Calculated properties

[r2SCAN+D3(BJ)-ATM] 2H-VSe2 (P63/mmc), ultrathin sheet, 2-layer: cleavage energy = 0.3 J/m^2
[r2SCAN+U] RbAg2FeV2O8 (P-3): computed minimum direct energy gap = 2.22 eV
[r2SCAN+SOC] baddeleyite-type TiO2, negative charge carriers (e⁻): Seebeck coefficient (1e+18 cm⁻³ doping, 900 K) = -866 μV K⁻¹, Seebeck coefficient (1e+19 cm⁻³ doping, 900 K) = -668 μV K⁻¹, Seebeck coefficient (1e+20 cm⁻³ doping, 900 K) = -470 μV K⁻¹, Seebeck coefficient (1e+21 cm⁻³ doping, 900 K) = -271 μV K⁻¹
[HSE06] MnBrF (P21/m): largest unsigned sphere-projected magnetic moment among manganese sites = 4.21 μB
[r2SCAN] BaBON (P21/c): DOS effective mass m_d* of the conduction band = 0.87 m0, effective conduction band density of states (300 K) = 2e+19 cm⁻³, energy of the next conduction band above the lowest one = 0.08 eV, effective mass (holes) = 3.1 m0, density of states effective mass of holes = 3.6 m0, N_V (300 K) = 1.7e+20 cm⁻³
[r2SCAN+rVV10] C12H14Br2CuN2 (P21/c): N 2p PDOS per atom integrated over occupied states = 3.5, occupied N 2p band centre relative to the VBM = -5.28 eV, H 1s PDOS per atom integrated over occupied states = 0.7, occupied H 1s band centre relative to the VBM = -5.99 eV, Cu 3d PDOS per atom integrated over occupied states = 9.4, occupied Cu 3d band centre relative to the VBM = -2.29 eV
[r2SCAN+U] K3FeF6 (Fm-3m): mean atoms-in-molecules (AIM) charge on K = 0.91 e, mean atoms-in-molecules (AIM) charge on Fe = 2.13 e, mean atoms-in-molecules (AIM) charge on F = -0.81 e
[r2SCAN] TlEuOs2O8 (C2/c): electronic density of states at the Fermi level N(E_F) = 0.38 per eV per atom
[r2SCAN+SOC] Fr2AuCl5 (I4mm): valence-band spin splitting = 1 meV, CB spin splitting = 0.00 meV
[r2SCAN with HSE06 band edges] La2NBr2F (Ibam), fluorine on the nitrogen site, in the growth limit that most favours this defect (remark: further charges may be stable): charge-state +2 formation energy (E_F at the VB maximum) = -5.99 eV
[r2SCAN] zinc-blende BN, migration of the Zr_B–V_B pair, -2 charge state: barrier to long-range migration in three dimensions = 5.18 eV
[vdW-DF-cx] Mo6RhAl (Pm-3) (remark: doubtful: the average over energy may be far from the value at the Fermi level itself, and can even change the other way): density of states N(E) averaged over approximately E_F ± 0.2 eV = 0.989 states/eV per atom
[r2SCAN and HSE06] Gd3InO6 (Cmc21) (remark: signs depend on the cell's orientation): e15 = 0.31 C/m2, e24 = 0.54 C/m2, e31 = -0.06 C/m2, e32 = 0.48 C/m2, e33 = 0.35 C/m2
[r2SCAN+rVV10 with HSE06 band edges] Ca2BiF (P21/c), bismuth vacancy: (+2/+1) defect level above the top of the valence band = 0.44 eV, (+2/+1) defect level below the bottom of the conduction band = 1.12 eV, (+1/0) defect level above the top of the valence band = 1.30 eV, (+1/0) defect level below the bottom of the conduction band = 0.26 eV
[r2SCAN+rVV10] C13H21NO4S (C2): conduction-band effective mass = 1.80 m0
[r2SCAN] Sc9GaAl2 (P4/mmm): rigidity modulus = 45.2 GPa, E-modulus = 110 GPa, Poisson's ratio σ = 0.22, mass per unit volume = 3.38 g/cm^3, incompressibility K = 65.4 GPa, universal anisotropy index (5G_V/G_R + K_V/K_R − 6) = 0.18